First-principles data

HSE06 + spin-orbit coupling run on N6 O1 P4 (Pnnm, No. 58), electrons in the conduction band finished: S at carrier concentration 1e+18 cm⁻³ and T = 300 K = -562 μV K⁻¹, S at carrier concentration 1e+19 cm⁻³ and T = 300 K = -364 μV K⁻¹, S at carrier concentration 1e+20 cm⁻³ and T = 300 K = -173 μV K⁻¹, S at carrier concentration 1e+21 cm⁻³ and T = 300 K = -44 μV K⁻¹
CAM-B3LYP run on willemite-type Zn₂GeO₄, on the r2SCAN structure finished: calculated min. direct gap = 7.19 eV; vs experimental value: band gap = 4.68 eV
r2SCAN meta-GGA run on Al1 P1 S2 Se2 (P1, No. 1) finished: minimum optical phonon frequency ω_min at the Γ point (imaginary modes negative) = 76.08 1/cm, mean electronic dielectric constant ε_∞ = 5.277, orientationally averaged refractive index in the long-wavelength limit = 2.297
r2SCAN meta-GGA run on Co8 Pt3 (C2/m, No. 12) finished: K_0 = 218 GPa
r2SCAN meta-GGA run on B4 Mo3 Ti3 (Amm2, No. 38) finished: ratio of absorption cross-section to particle volume for a small sphere suspended in water at wavelengths of 400 to 700 nm = 11 μm²/μm³, ratio of absorption cross-section to particle volume for a small sphere suspended in water at wavelengths of 700 to 1350 nm = 4.1 μm²/μm³
r2SCAN meta-GGA run on Ag2 Cu1 In1 (I4̄m2, No. 119) finished: unscreened plasma frequency = 8.90 eV, square root of the mean-square Fermi velocity = 13.8 ×10⁵ m/s, resistivity–mean free path product (ρλ) = 8.66 ×10⁻¹⁶ Ω m², lowest plasma frequency ω_p = 8.83 eV, ω_p,max = 9.05 eV, best-axis ρλ = 8.38 ×10⁻¹⁶ Ω m²
DFT (PBEsol) run on Ni1 Rh1 Ta2 (Pmm2, No. 25), 1 + 1 superlattice finished: ΔH_f = -0.3 eV/atom
r2SCAN with HSE06 band edges run on Cd1 Cu2 Ge1 S2 Te2 (C2, No. 5), vacancy on the Cu sublattice, in the growth that favours it most finished: formation energy in the 0 charge state with the Fermi level at the valence band maximum = 0.60 eV, formation energy in the -1 charge state with the Fermi level at the valence band maximum = 0.63 eV
r2SCAN+rVV10 run on C12H14BrNO2 (P21) finished: calculated min. direct gap = 2.95 eV
N12 run on As1 Be2 K2 P1 (P6̄m2, No. 187) finished: minimum optical phonon frequency ω_min at the Γ point (imaginary modes negative) = 72.72 1/cm
r2SCAN + spin-orbit coupling run on Ag1 Cu2 Se4 V1 (P4̄2m, No. 111) (remark: The undoped crystal's own electrons and holes change the coefficient by 10 μV/K or more up to 10¹⁹ per cm³ at 900 K, and the second set's often at heavier doping and lower temperature too. Those values hang on the gap, and on giving electrons and holes the same relaxation time. r2SCAN usually makes a gap too narrow. HSE06 gives these bands a gap of 1.59 eV) finished: σ_a/τ (undoped, 600 K) = 0.0028 ×10¹⁸ per Ω m s, σ_a/τ (undoped, 900 K) = 0.085 ×10¹⁸ per Ω m s, intrinsic c-axis conductivity normalised by the relaxation time τ at 600 K = 0.0044 ×10¹⁸ per Ω m s, intrinsic c-axis conductivity normalised by the relaxation time τ at 900 K = 0.12 ×10¹⁸ per Ω m s
r2SCAN meta-GGA run on Co2 Ge2 Mg1 Y1 (P3̄m1, No. 164) finished: unscreened plasma frequency = 4.31 eV, square root of the mean-square Fermi velocity = 4.83 ×10⁵ m/s, resistivity–mean free path product (ρλ) = 14.0 ×10⁻¹⁶ Ω m², lowest plasma frequency ω_p = 3.12 eV, ω_p,max = 4.79 eV, best-axis ρλ = 11.2 ×10⁻¹⁶ Ω m²
r2SCAN meta-GGA run on La3 Pd2 Rh7 (R3̄m, No. 166) finished: zz component of the Pd electric-field-gradient tensor in its principal axis system = -5.82 ×10²¹ V/m², asymmetry parameter of the electric field gradient at Pd = 0.00, modulus of the palladium nuclear quadrupole coupling e²Qq/h = 92.9 MHz, highest Pd NQR frequency = 27.9 MHz
r2SCAN+rVV10 run on KH2At (P21/m) finished: average volume per atom = 30 Å3/atom
HSE06 hybrid DFT run on Bi1 Cr2 Na1 O8 (I4̄m2, No. 119) finished: calculated min. direct gap = 3.72 eV, bandgap calculated with spin–orbit coupling (SOC) = 3.39 eV, calculated minimum direct band gap with spin-orbit coupling = 3.58 eV
r2SCAN+rVV10 run on C₈H₈INO₄S (P1̄, No. 2) finished: effective hole mass along a direction 15° from the a axis = 41 m_e
r2SCAN meta-GGA run on Mg5 Zr7 (Cm, No. 8) finished: elastic modulus c46 = 13.8 GPa
r2SCAN+rVV10 run on C₁₃H₁₅O₄P (P2₁, No. 4) finished: elastic modulus c44 = 7.0 GPa, elastic modulus c55 = 8.5 GPa, elastic modulus c66 = 7.2 GPa, elastic modulus c15 = 3.0 GPa, elastic modulus c25 = 1.6 GPa, elastic modulus c35 = 7.6 GPa
r2SCAN meta-GGA run on Mg1 Ni14 Ti1 (P4/mmm, No. 123) finished: mean atoms-in-molecules (AIM) charge on Mg = 1.60 e, mean atoms-in-molecules (AIM) charge on Ti = 1.43 e, mean atoms-in-molecules (AIM) charge on Ni = -0.22 e
PBEsol + spin-orbit coupling run on HfSb (P213) finished: electron–phonon mass-enhancement parameter λ = 0.26, percentage of the electron-phonon coupling constant λ from the three lowest branches = 21 %, T_c = 0.00 K, superconducting critical temperature T_c (anisotropic calculation) = 0.00 K, renormalized Sommerfeld coefficient γ_0(1 + λ_ep) = 2.4 mJ/(K² mol of formula units), N(E_F) for both spins = 0.41 per eV per atom
r2SCAN meta-GGA run on Al3 Ga1 O6 (Cm, No. 8) finished: average volume per atom = 10 Å3/atom
r2SCAN meta-GGA run on Co4 Ga5 Pt1 (P4/mmm, No. 123) finished: max. atomic-sphere spin moment m_s = 0.94 Bohr magnetons
r2SCAN meta-GGA run on Ge3 Ho1 Ni1 (Cmmm, No. 65), (111) face, no spin finished: surface energy per unit area = 1.2 J m-2
r2SCAN meta-GGA run on Mg2AgAu2 (C2/m) finished: resistivity–mean free path product along the worst axis = 12.4 ×10⁻¹⁶ Ω m²
r2SCAN meta-GGA run on Hf3Al3C5 (P63/mmc) finished: ratio of absorption cross-section to particle volume for a small sphere suspended in water at wavelengths of 400 to 700 nm = 12 μm²/μm³, ratio of absorption cross-section to particle volume for a small sphere suspended in water at wavelengths of 700 to 1350 nm = 8.8 μm²/μm³
r2SCAN+rVV10 run on Ag4 Cl9 Rb3 (R3̄m, No. 166) finished: elastic modulus c11 = 49.2 GPa, elastic modulus c12 = 25.8 GPa, elastic modulus c13 = 23.8 GPa, elastic modulus c33 = 54.6 GPa, elastic modulus c44 = 5.5 GPa, elastic modulus c14 = -0.7 GPa
r2SCAN+U+rVV10 run on Cr1 F7 Sn1 (Cmme, No. 67) finished: ΔH_f = -2.8 eV/atom
r2SCAN meta-GGA run on As6 Ru7 Zr4 (Im3̄m, No. 229) finished: average QTAIM atomic volume of Zr = 13.0 Å^3, average QTAIM atomic volume of Ru = 16.3 Å^3, average QTAIM atomic volume of As = 17.2 Å^3
r2SCAN+rVV10 run on CuC₆O₄N₈H₄ (P1̄, No. 2) finished: electron effective mass for density of states calculations = 24 m_e, 300 K effective density of conduction-band states N_C = 2.9e+21 cm^-3, ΔE to next CB (same spin) = 0.96 eV, hole mass = 7.9 m_e, in-plane effective mass of holes = 5.7 m_e, m_h* (DOS) = 6.2 m_e
r2SCAN shifted to the HSE06 gap run on Ho₂(C₂O₄)(HPO₃)₂·4H₂O (P1̄, No. 2) finished: long-wavelength limit of the optical refractive index n_∞ = 1.60, optical permittivity ε_opt = 2.56, n(589 nm) = 1.61, Δn(λ → ∞) = 0.103, birefringence at 589 nm = 0.110, Abbe number = 64
r2SCAN+U run on γ-Ti₃O₅ finished: mean atoms-in-molecules (AIM) charge on Ti = 2.17 e, mean atoms-in-molecules (AIM) charge on O = -1.30 e
DFT-LDA run on PbSi3 (C2/m), on the lattice of GeSi3 finished: near-Fermi-level density of states (DOS, window half-width ≈ 0.2 eV) = 0.156 states/eV per atom